DFT results

At the GFN1-xTB (tight binding) level, Bi substituting for Se in NbSSe (P-6m2) (1 in 8) (remark: doubtful: the cells may differ in a second way, such as a distortion that only some of them made, so their differences needn't come from the stated change) shows an electronic density of states near the Fermi level (within about 0.4 eV) of 0.742 states/eV per atom.

At the r2SCAN meta-GGA level, Ag (silver) (Fm-3m, no. 225) shows an electronic density of states near the Fermi level (within about 0.4 eV) of 0.256 states/eV per atom, a direction-averaged ωp of 9.339 eV and a product of resistivity and electron mean free path, averaged over directions of 8.512 10⁻¹⁶ Ω m². When it is measured, the plasma energy is 9 eV.

According to DFT (PBEsol), HfZr3Si4 (Pm, no. 6) (at the lattice parameters of HfTi3Si4) has an electronic density of states near the Fermi level (within about 0.4 eV) of 0.241 states/eV per atom.

At the revPBE level, RuIrW2O10 (Cm, no. 8) shows an electronic density of states near the Fermi level (within about 0.4 eV) of 0.233 states/eV per atom.

According to DFT (PBE), a neutral titanium monovacancy in LuTiSi (P4/nmm, no. 129) (24-atom simulation cell) has an electronic density of states near the Fermi level (within about 0.4 eV) of 1.066 states/eV per atom.

At the DFT (PBEsol) level, a neutral germanium monovacancy in W5Ge3 (P63/mcm, no. 193) (32-atom simulation cell) shows an electronic density of states near the Fermi level (within about 0.4 eV) of 0.649 states/eV per atom.

At the DFT (PBEsol) level, a zinc substitutional on aluminum in Heusler VMn2Al (1 in every 8 substituted) (remark: doubtful) shows an electronic density of states near the Fermi level (within about 0.4 eV) of 0.690 states/eV per atom, a spin polarisation near the Fermi level of -73.64 %, a net spin magnetisation per cell of 16.75 Bohr magnetons and a largest atomic spin magnetic moment of 1.459 Bohr magnetons.

At the RPBE level, N substituting for O (site 2 of 5) in HfWO5 (Pm) (20% N) (remark: doubtful) shows an electronic density of states near the Fermi level (within about 0.4 eV) of 0.572 states/eV per atom.

According to DFT (PBE), Sn3WO8 (Immm, no. 71) has an electronic density of states near the Fermi level (within about 0.4 eV) of 0.221 states/eV per atom.

According to DFT-LDA, a zinc substitutional on silicon (next to 1 Co, 3 Ni and 3 Pt) in CoPt2NiSi2 (R3m, no. 160) (Zn doping level: 25%) has an electronic density of states near the Fermi level (within about 0.4 eV) of 0.733 states/eV per atom, a spin polarisation near the Fermi level of -8.29 %, a net spin magnetisation per cell of 0.301 Bohr magnetons and a largest atomic spin magnetic moment of 0.243 Bohr magnetons.

At the DFT (PBE) level, D022 tantalum trialuminide (I4/mmm, no. 139) shows an electronic density of states near the Fermi level (within about 0.4 eV) of 0.196 states/eV per atom.

According to DFT (PBE), a neutral phosphorus interstitial in Pd5InP (P4/mmm, no. 123) (28-atom simulation cell) has an electronic density of states near the Fermi level (within about 0.4 eV) of 0.394 states/eV per atom.

At the DFT (PBE) level, Zr2TaNbC2N2 (Pm, no. 6) (1/1 superlattice) shows an electronic density of states near the Fermi level (within about 0.4 eV) of 0.312 states/eV per atom.

At the DFT (PBEsol) level, an iron substitutional on vanadium (site 1 of 2) in VMoN2 (P3m1, no. 156) (Fe doping level: 25%) shows an electronic density of states near the Fermi level (within about 0.4 eV) of 0.457 states/eV per atom, a spin polarisation near the Fermi level of 2.97 %, a net spin magnetisation per cell of 2.516 Bohr magnetons and a largest atomic spin magnetic moment of 2.668 Bohr magnetons.

According to DFT (PBE), Sn3CSi12 (P3m1) has an electronic density of states near the Fermi level (within about 0.4 eV) of 0.147 states/eV per atom.

According to r2SCAN meta-GGA, Bi substituting for Sn in CdSnP2 (R3m) (1 in 7) (remark: doubtful) has an electronic density of states near the Fermi level (within about 0.4 eV) of 0.171 states/eV per atom.